Q: What does r²SCAN give for Ti2Ta2Co (I4/mmm)?
A: The enthalpy of formation is -0.1 eV per atom.

Q: What does r²SCAN give for the 99Ru Mössbauer spectrum of RuAsTe (P21)?
A: The mean isomer shift δ with respect to metallic ruthenium is -0.48 mm/s.

Q: What does r²SCAN+rVV10 give for ThHg2Cs2S5 (P2/c)?
A: The minimum mercury–sulfur bond distance d_min is 2.38 angstrom, the minimum thorium–sulfur bond distance d_min is 2.80 angstrom and the minimum cesium–sulfur bond distance d_min is 3.44 angstrom.

Task: estimate the r²SCAN+rVV10 result for Ba2SiSe2S2 (P21/m) (300 K).
Answer: phonon frequency at which cumulative κ_lat reaches 50% of the total 30 1/cm and phonon frequency at which cumulative κ_lat reaches 90% of the total 151 1/cm

Task: estimate the r²SCAN result for Cu2Gd2O2TeSe (P4mm).
Answer: 2p-projected electron count per O site in the occupied bands 4.8, DOS-weighted average of E − E_VBM over occupied O 2p states -4.38 eV, 5s-projected electron count per Te site in the occupied bands 1.7, DOS-weighted average of E − E_VBM over occupied Te 5s states -11.76 eV, 5p-projected electron count per Te site in the occupied bands 4.8 and DOS-weighted average of E − E_VBM over occupied Te 5p states -3.21 eV

Task: estimate the r²SCAN+rVV10 result for RhLaCa (P3m1).
Answer: D(EF) 0.31 per eV per atom

Q: What does r²SCAN give for AgPtP2O8 (P-1)?
A: The second-order elastic constant C44 is 30.7 GPa, the second-order elastic constant C55 is 36.6 GPa, the second-order elastic constant C66 is 53.3 GPa, the second-order elastic constant C14 is 22.6 GPa, the second-order elastic constant C15 is 19.5 GPa and the second-order elastic constant C16 is 12.6 GPa.

Q: What does r²SCAN give for K2S2O6 (P321)?
A: The mean atoms-in-molecules (AIM) basin volume for K is 20.1 Å3, the mean atoms-in-molecules (AIM) basin volume for S is 5.7 Å3 and the mean atoms-in-molecules (AIM) basin volume for O is 18.6 Å3.